Calculated properties

r2SCAN gives monoclinic InGa₂Si₃S₃ in C2/m a total magnetic moment per formula unit of 0.00 μB.
PBE predicts that monoclinic MoVAs₃ in C2/m has a total magnetic moment per formula unit of 0.00 μB.
r2SCAN+rVV10 predicts that tetragonal K₅(CN₂)₂(N₃) in I4/mmm has a total magnetic moment per formula unit of 0.00 μB.
r2SCAN+rVV10 gives monoclinic SbCH₃Cl₂ in P2₁/m a total magnetic moment per formula unit of 0.00 μB.
r2SCAN predicts that Y2Fe3Al in R-3m has a total magnetic moment per formula unit of 0.00 μB.
r2SCAN gives orthorhombic CoNiB in Ima2 (remark: other calculations of this phase find no net moment) a total magnetic moment per formula unit of 1.49 μB.
r2SCANh predicts that orthorhombic MgZn₇In₈Al₈O₃₂ in Fmm2 has a total magnetic moment per formula unit of 0.00 μB.
r2SCAN predicts that orthorhombic ZrNbCo in Ima2 has a total magnetic moment per formula unit of 0.00 μB.
r2SCAN gives Li3IrO4 in P-1 (remark: the magnetic order is undecided) a total magnetic moment per formula unit of 0.00 μB.
rSCAN predicts that Ni7Sb in Fm-3m (remark: another spin order may be lower) has a total magnetic moment per formula unit of 3.13 μB.
r2SCAN gives hexagonal TaNbC₂ in P6₃/mmc a total magnetic moment per formula unit of 0.00 μB.
rev-vdW-DF2 gives trigonal CoI₂ (cobaltous iodide) in P-3m1 (remark: other calculations of this phase find no net moment) a total magnetic moment per formula unit of 1.00 μB.
r2SCAN gives YNiCuSi2 in I-4m2 a total magnetic moment per formula unit of 0.00 μB.
r2SCAN gives Mn2GeP in Pmma a total magnetic moment per formula unit of 6.29 μB.
r2SCAN+rVV10 predicts that tetragonal LaNi₂P₂ in I4/mmm has a total magnetic moment per formula unit of 0.00 μB.
r2SCAN predicts that monoclinic Mg₂Mn₃CrS₈ in C2/m has a total magnetic moment per formula unit of 0.90 μB.
HSE06 gives PtCo2NiGe2 in Pmm2 (remark: doubtful: the cell isn't fully relaxed; another spin order may be lower) a total magnetic moment per formula unit of 2.68 μB.
r2SCAN predicts that rhombohedral Sr₂CuGe in R3m (remark: doubtful: two programs disagree under PBEsol) has a total magnetic moment per formula unit of 0.38 μB.
r2SCAN+rVV10 predicts that RbAu2Sb2 in C2/m has a total magnetic moment per formula unit of 0.00 μB.
r2SCAN+rVV10 gives monoclinic GeTeSe in C2/c a total magnetic moment per formula unit of 0.00 μB.
r2SCAN gives rhombohedral YCo₃H₂ in R-3m a total magnetic moment per formula unit of 3.6 μB.
r2SCAN predicts that TiMoC2 in P63/mmc has a total magnetic moment per formula unit of 0.00 μB.
r2SCAN+U predicts that rhombohedral AlVO₃ in R3c has a total magnetic moment per formula unit of 2.0 μB.
r2SCAN+U gives monoclinic Cs₃Co₂O₅ in P2₁/m (remark: the magnetic order is undecided) a total magnetic moment per formula unit of 1.0 μB.
r2SCAN predicts that cubic HfNbV₄ in F-43m has a total magnetic moment per formula unit of 1.83 μB.
r2SCAN gives monoclinic CrMn₄Ga in C2/m a total magnetic moment per formula unit of 0.00 μB.
r2SCAN+rVV10 gives YMoO4 in I41/amd (remark: another spin order may be lower) a total magnetic moment per formula unit of 1.00 μB.
r2SCAN gives cubic Sr₂SiS₄ in Fd-3m a total magnetic moment per formula unit of 0.00 μB.
HSE06 predicts that rhombohedral AuInSe₂ in R-3m has a total magnetic moment per formula unit of 0.00 μB.
r2SCAN+rVV10 predicts that Y3RuSb6 in Pbcm has a total magnetic moment per formula unit of 0.00 μB.
r2SCAN gives tetragonal ThNiB₄ in P4/mmm a total magnetic moment per formula unit of 0.00 μB.
r2SCAN gives trigonal K₃AlAs₂O₆ in P-3m1 a total magnetic moment per formula unit of 0.00 μB.